| Crystal | Symmetry | Theory | Result |
|---|---|---|---|
| YTi2Al20 | Fd-3m, #227 | r2SCAN | elastic constant (C11) 163 GPa; elastic constant (C12) 60.9 GPa; elastic constant (C44) 72.9 GPa |
| MgRhIn | P4_2/mmc, #131 | r2SCAN | elastic constant (C11) 174 GPa; elastic constant (C12) 46.1 GPa; elastic constant (C13) 51.7 GPa; elastic constant (C33) 226 GPa; elastic constant (C44) 46.2 GPa; elastic constant (C66) 29.9 GPa |
| MgTi3O6 | R-3, #148 | r2SCAN+U | elastic constant (C11) 311 GPa; elastic constant (C12) 100 GPa; elastic constant (C13) 81.7 GPa; elastic constant (C33) 251 GPa; elastic constant (C44) 75.5 GPa; elastic constant (C14) 14.4 GPa |
| Ag8AlSn2 | P-1 | r2SCAN | elastic constant (C11) 130 GPa; elastic constant (C12) 72.2 GPa; elastic constant (C13) 73.6 GPa; elastic constant (C22) 121 GPa; elastic constant (C23) 75.6 GPa; elastic constant (C33) 119 GPa |
| orthorhombic lanthanum gallium oxide | Pnma, #62 | r2SCAN | elastic constant (C11) 289 GPa; elastic constant (C12) 108 GPa; elastic constant (C13) 113 GPa; elastic constant (C22) 270 GPa; elastic constant (C23) 148 GPa; elastic constant (C33) 334 GPa |
| potassium tetrafluorochlorate(III) (KClF4) | I4/mcm, #140 | r2SCAN | elastic constant (C11) 29.8 GPa; elastic constant (C12) 21.2 GPa; elastic constant (C13) 20.3 GPa; elastic constant (C33) 40.0 GPa; elastic constant (C44) 10.1 GPa; elastic constant (C66) 12.1 GPa |
| MgGe(PO4)2 | C2/m, #12 | r2SCAN | elastic constant (C46) 10.3 GPa |
| C9H11N3O2 | Cc, #9 | r2SCAN+rVV10 | elastic constant (C44) 8.8 GPa; elastic constant (C55) 7.5 GPa; elastic constant (C66) 5.6 GPa; elastic constant (C15) -0.2 GPa; elastic constant (C25) -1.8 GPa; elastic constant (C35) -2.9 GPa |
| TaCoRuZn | F-43m, #216 | r2SCAN | elastic constant (C11) 325 GPa; elastic constant (C12) 166 GPa; elastic constant (C44) 124 GPa |
| YMo2SiC | Cmcm, #63 | r2SCAN | elastic constant (C44) 85.5 GPa; elastic constant (C55) 112 GPa; elastic constant (C66) 76.4 GPa |
| Cr4OF11 | P1, #1 | r2SCAN+U | elastic constant (C44) 81.5 GPa; elastic constant (C55) 80.5 GPa; elastic constant (C66) 55.9 GPa; elastic constant (C14) -44.9 GPa; elastic constant (C15) -1.4 GPa; elastic constant (C16) 2.4 GPa |
| Ca3Rh | P6_3/m, #176 | r2SCAN | elastic constant (C11) 34.1 GPa; elastic constant (C12) 15.8 GPa; elastic constant (C13) 27.6 GPa; elastic constant (C33) 55.1 GPa; elastic constant (C44) 26.1 GPa |
| lanthanum pentaphosphide (LaP5) | P2_1/m, #11 | r2SCAN | elastic constant (C46) -11.3 GPa |
| YSc2Cu4Si4 | Immm, #71 | r2SCAN | elastic constant (C11) 237 GPa; elastic constant (C12) 78.5 GPa; elastic constant (C13) 56.2 GPa; elastic constant (C22) 229 GPa; elastic constant (C23) 63.6 GPa; elastic constant (C33) 248 GPa |
| CaPd6In5 | Cmmm, #65 | r2SCAN | elastic constant (C44) 53.3 GPa; elastic constant (C55) 49.0 GPa; elastic constant (C66) 18.8 GPa |
| Ta4Nb5Rh | P4/mmm, #123 | r2SCAN | elastic constant (C11) 261 GPa; elastic constant (C12) 183 GPa; elastic constant (C13) 157 GPa; elastic constant (C33) 270 GPa; elastic constant (C44) 44.0 GPa; elastic constant (C66) 51.3 GPa |
| SrPdPtBi2 | P21/m | r2SCAN+rVV10 | elastic constant (C44) 20.0 GPa; elastic constant (C55) 15.8 GPa; elastic constant (C66) 19.7 GPa; elastic constant (C15) 9.3 GPa; elastic constant (C25) -3.0 GPa; elastic constant (C35) 1.4 GPa |
| Hf2Ni3Pt3 | Pmmm, #47 | r2SCAN | elastic constant (C44) 115 GPa; elastic constant (C55) 123 GPa; elastic constant (C66) 134 GPa |
| Ta5Ga2Sn | I4/mcm, #140 | r2SCAN | elastic constant (C11) 369 GPa; elastic constant (C12) 103 GPa; elastic constant (C13) 130 GPa; elastic constant (C33) 298 GPa; elastic constant (C44) 89.9 GPa; elastic constant (C66) 101 GPa |
| MgPt3 | Pm-3m, #221 | r2SCAN | elastic constant (C11) 282 GPa; elastic constant (C12) 167 GPa; elastic constant (C44) 112 GPa |
| La3YPt4 | P-1, #2 | r2SCAN | elastic constant (C11) 141 GPa; elastic constant (C12) 69.6 GPa; elastic constant (C13) 75.3 GPa; elastic constant (C22) 141 GPa; elastic constant (C23) 77.3 GPa; elastic constant (C33) 120 GPa |
| Mg2NiP | Amm2, #38 | r2SCAN | elastic constant (C44) 32.8 GPa; elastic constant (C55) 55.0 GPa; elastic constant (C66) 46.7 GPa |
| Li5In4 | P-3m1, #164 | r2SCAN | elastic constant (C11) 91.0 GPa; elastic constant (C12) 16.9 GPa; elastic constant (C13) 5.6 GPa; elastic constant (C33) 90.0 GPa; elastic constant (C44) 23.3 GPa; elastic constant (C14) -16.5 GPa |
| Ba2ZnIn3 | Cm, #8 | r2SCAN | elastic constant (C46) 4.8 GPa |
| Cu3Si | P63/mmc | r2SCAN | elastic constant (C11) 246 GPa; elastic constant (C12) 124 GPa; elastic constant (C13) 116 GPa; elastic constant (C33) 280 GPa; elastic constant (C44) 56.7 GPa |
| stibioclaudetite (SbAsO3) | - | r2SCAN+rVV10 | elastic constant (C46) -3.7 GPa |
| MnNiP4 | P2/m, #10 | r2SCAN | elastic constant (C46) 2.0 GPa |
| Ca8GaAl2 | C2/m, #12 | r2SCAN | elastic constant (C46) 0.2 GPa |
| Ti5NbN6 | C2/m, #12 | r2SCAN | elastic constant (C46) 40.2 GPa |
| beta-iron tetraphosphide | - | r2SCAN | elastic constant (C11) 342 GPa; elastic constant (C12) 85.7 GPa; elastic constant (C13) 41.7 GPa; elastic constant (C22) 311 GPa; elastic constant (C23) 40.7 GPa; elastic constant (C33) 333 GPa |
| AuBi2 | Fm-3m | r2SCAN+rVV10 | elastic constant (C11) 102 GPa; elastic constant (C12) 62.7 GPa; elastic constant (C44) 1.7 GPa |
| Ru2AgZn9 | P4/mmm, #123 | r2SCAN | elastic constant (C11) 163 GPa; elastic constant (C12) 128 GPa; elastic constant (C13) 106 GPa; elastic constant (C33) 180 GPa; elastic constant (C44) 70.5 GPa; elastic constant (C66) 88.6 GPa |